Simulation summary

Within r2SCAN meta-GGA, AuCrS2 in R-3m, rhombohedral is found to have a mean field temperature of 122 K, a Curie Weiss temperature of 86 K, a magnon bandwidth of 36 meV and a fastest magnon speed of 3.4 km/s.
Ba3TiIr2O9 in P63/mmc was studied in r2SCAN meta-GGA, where its mean field temperature equals 620 K, its Curie Weiss temperature equals 620 K and its magnon bandwidth equals 659 meV.
CsOsH2Br8 in P-1 was studied in r2SCAN+rVV10, where its mean field temperature equals 79 K, its Curie Weiss temperature equals -127 K, its magnon bandwidth equals 18 meV and its fastest magnon speed equals 15 km/s.
Within r2SCAN meta-GGA, Ti2PdPt in P4/mmm, tetragonal is found to have a mean field temperature of 346 K and a magnon bandwidth of 624 meV.
Within r2SCAN meta-GGA, Zr2Cr3Ru in Cmcm, orthorhombic is found to have a mean field temperature of 1820 K, a Curie Weiss temperature of -1480 K and a magnon bandwidth of 627 meV.
Within r2SCAN+U, BaV2F8 in C2/m, monoclinic is found to have a mean field temperature of 44 K, a Curie Weiss temperature of -21 K, a magnon bandwidth of 14 meV, a fastest magnon speed of 5.0 km/s and a slowest magnon speed of 0.57 km/s.
V2Rh3Si in Cmmm, orthorhombic was studied in r2SCAN meta-GGA, where its mean field temperature equals 325 K and its Curie Weiss temperature equals -197 K.
CaLa3N4 in Pm-3m, cubic was studied in r2SCAN meta-GGA, where its mean field temperature equals 218 K and its Curie Weiss temperature equals 218 K.